First-principles data

| compound | space group | case | theory | remark | result |
|---|---|---|---|---|---|
| C1 In2 Sc6 | Fm-3m, #225 | - | r²SCAN | metallic, and in good metals electrons carry most of the heat | bulk-to-shear modulus ratio 1.44; longitudinal speed of sound 5.70 km s⁻¹; transverse speed of sound 3.42 km s⁻¹; average speed of sound 3.79 km s⁻¹; θ_Debye 410 K; minimum lattice thermal conductivity 0.92 W/m-K |
| Cu1 Pd2 S4 | Fd-3m, #227 | - | r²SCAN | metallic, and in good metals electrons carry most of the heat | bulk-to-shear modulus ratio 3.38; longitudinal speed of sound 5.15 km s⁻¹; transverse speed of sound 2.37 km s⁻¹; average speed of sound 2.67 km s⁻¹; θ_Debye 306 K; minimum lattice thermal conductivity 0.82 W/m-K |
| B1 Rb1 S4 U1 | P21/m, #11 | - | r²SCAN | - | hull distance 0.0 meV/atom; atomization energy per atom 4.82 eV/atom; ρ 4.68 g/cc; E_form (SOC) -1.362 eV/atom |
| Al8 Fe5 | I-43m, #217 | - | r²SCAN | - | largest local moment 2.39 μ_B; volume magnetization μ0M 0.00 T; magnitude of the spin polarisation P at the Fermi energy 0.00 %; energy change from FM to the most stable non-FM ordering -31 meV per magnetic atom |
| Be3AlV2O8 | P21/m | - | r2SCAN+U | the magnetic order is undecided | largest local moment 1.50 μ_B; volume magnetization μ0M 0.10 T; energy change from FM to the most stable non-FM ordering -5.3 meV per magnetic atom |
| Hg1 I6 Mn1 Sb1 | P312, #149 | - | HSE | - | max. abs. magnetic moment per Mn atom (within atomic spheres) 4.59 μ_B; max. abs. magnetic moment per Hg atom (within atomic spheres) 0.27 μ_B |
| Gd1 Rb1 S2 | R-3m, #166 | calculated at 300 K | r2SCAN+rVV10 | - | upper cut-off frequency enclosing 50% of the integrated spectral thermal conductivity κ(ω) for 100 nm grains 63 cm^-1; upper cut-off frequency enclosing 90% of the integrated spectral thermal conductivity κ(ω) for 100 nm grains 116 cm^-1 |
| Pt3 Si1 Sr3 | C2/m, #12 | - | r²SCAN | - | intraband plasma frequency 2.46 eV; root-mean-square Fermi velocity 3.99 ×10⁵ m/s; figure of merit ρ0λ 37.2 ×10⁻¹⁶ Ω m²; lowest plasma frequency ωp 1.63 eV; plasma frequency along the direction where it is highest 3.25 eV; ρλ product along the best axis 26.1 ×10⁻¹⁶ Ω m² |
| Mg5 Sn1 Y6 | Cmmm, #65 | - | r²SCAN | metallic, and in good metals electrons carry most of the heat | bulk-to-shear modulus ratio 1.65; longitudinal speed of sound 4.72 km s⁻¹; transverse speed of sound 2.73 km s⁻¹; average speed of sound 3.03 km s⁻¹; θ_Debye 300 K; minimum lattice thermal conductivity 0.63 W/m-K |
| La3SbO3 | C2/m | at 600 K | r²SCAN | - | heat-carrier mean free path (median) 12 nm; median speed of heat-carrying phonons 2.2 km s⁻¹; κ-weighted median phonon relaxation time 5.2 ps |
| amorphous Si24S76 (at.%) | - | - | r2SCAN+rVV10 | a learned potential made the glass | high-frequency relative permittivity (ε∞) 3.78; ε(0) 4.61 |
| TiFe4Sn | F-43m | - | r²SCAN | - | Fermi-level DOS including spin-orbit effects 0.37 per eV per atom |
| Ag1 Mg1 Y1 | P-62m, #189 | - | r²SCAN | - | principal EFG component Vzz at the Y site 2.49 ×10²¹ V/m²; η of the EFG at Y 0.43; principal EFG component Vzz at the Mg site 0.16 ×10²¹ V/m²; η of the EFG at Mg 0.89; unsigned quadrupole coupling constant (QCC) of Mg 0.758 MHz; highest NQR transition frequency for Mg 0.204 MHz |
| Cr1 Mn2 Se6 | C2/m, #12 | - | r2SCAN+rVV10 | - | first moment of the normalized manganese partial phonon density of states 214 cm^-1; first moment of the normalized chromium partial phonon density of states 196 cm^-1; first moment of the normalized selenium partial phonon density of states 144 cm^-1 |
| KNa2BO3 | Pmmn | at 300 K | r²SCAN | - | lattice thermal conductivity κL in the a direction 2.6 W/m-K; lattice thermal conductivity along the c axis 2.1 W/m-K |
| C7H9N3S | P21/c, #14 | - | r2SCAN+rVV10 | - | electron effective mass me* along the b direction 1.1 mₑ; electron effective mass at 5° from the a axis 5.4 mₑ; electron effective mass at 5° from the normal to the ab plane 6.8 mₑ |
| Ag2 Pd1 Sc8 | C2/m, #12 | - | r²SCAN | - | Sc 3d partial density of states at the Fermi level per eV per Sc atom 0.60; Pd 4d partial density of states at the Fermi level per eV per Pd atom 0.23; Ag 4d partial density of states at the Fermi level per eV per Ag atom 0.045 |
| RbMnF4·H2O | C2/c, #15 | - | HSE | - | calculated Eg (direct) 3.80 eV |
| C2 Ca1 O6 Rb1 | C2/c, #15 | - | r²SCAN | - | shortest C–O bond length 1.27 Å; shortest Ca–O bond length 2.34 Å; shortest Rb–O bond length 2.86 Å |
| Ba2 Cu3 O5 | Cmmm, #65 | - | HSE | - | mean atomic volume 15 Å3/atom |
| Co1 Pt1 W1 | Imm2, #44 | - | r²SCAN | - | W 5d electron count per atom (filled states) 5.0; EF-referenced center of mass of the occupied W 5d partial DOS -3.27 eV; Co 3d electron count per atom (filled states) 7.8; EF-referenced center of mass of the occupied Co 3d partial DOS -2.09 eV; Pt 5d electron count per atom (filled states) 8.8; EF-referenced center of mass of the occupied Pt 5d partial DOS -4.53 eV |
| Au1 Ga2 Y2 | C2/m, #12 | - | r²SCAN | - | Fermi-level DOS including spin-orbit effects 0.39 per eV per atom |
| Ni1 Si2 Y2 Zn1 | Pmm2, #25 | 5 GPa | GGA-PBEsol | doubtful: it relaxed to a cell whose proportions differ from the given one's by over 8% | min. optical phonon freq. at Γ (imag. as negative) 122.5 cm^-1 |
| stibivanite-2M (VSb2O5) | - | - | r2SCAN+U | - | unsigned quadrupole coupling constant (QCC) of Sb 489 MHz; highest NQR transition frequency for Sb 145 MHz |